Computed values

* SnW<sub>2</sub>Se<sub>6</sub> (space group C2/m): rVV10 (remark: without LO-TO splitting) top zone-centre optical mode 277 cm⁻¹